Computed values

According to r2SCAN, the (001) surface of LiAgF3 in Cmmm has a surface formation energy of 0.46 J/m2.
According to r2SCAN+rVV10, the (101) surface of NbV3C2 in Imma has a surface formation energy of 3.12 J/m2.
At the r2SCAN+rVV10 level, a monoclinic CF4(10-1) slab in #15 shows a surface formation energy of 0.09 J/m2.
At the r2SCAN level, the (10-14) surface of Sr2O(CN2) in R-3m shows a surface formation energy of 0.47 J/m2.
According to r2SCAN, a monoclinic CuGaAs2Se2(100) slab in #8 (remark: may be polar) has a surface formation energy of 0.30 J/m2.
At the r2SCAN level, a tetragonal Y2Au6Cd(001) slab in #139 shows a surface formation energy of 0.95 J/m2.
At the r2SCAN level, a tetragonal NiOs(101) slab in #123 (no spin) shows a surface formation energy of 2.31 J/m2.
According to r2SCAN, a C15 CaNi2(100) slab (terminated by a half-occupied layer of Ca over 2 Ni) has a surface formation energy of 1.28 J/m2.